DFT (r2SCAN) run on Ta2Mo4BC3 (space group Amm2, orthorhombic) finished: conventional cell volume = 230.6 Å³, number of formula units Z = 2, volume per atom = 11.53 Å³
r²SCAN+rVV10 run on Be2B3P7O24 (space group P-4, tetragonal) finished: conventional cell volume (72 atoms) = 990.7 Å³, volume per atom = 13.76 Å³
PET-OMat-S (machine-learned potential) run on YNi2Si2 (space group I4/mmm, tetragonal) finished: conventional cell volume = 149.3 Å³, number of formula units Z = 2, volume per atom = 14.93 Å³
DFT (r2SCAN) run on SrPtSb-type BaPtAs finished: conventional cell volume (Z = 1) = 78.17 Å³, volume per atom = 26.06 Å³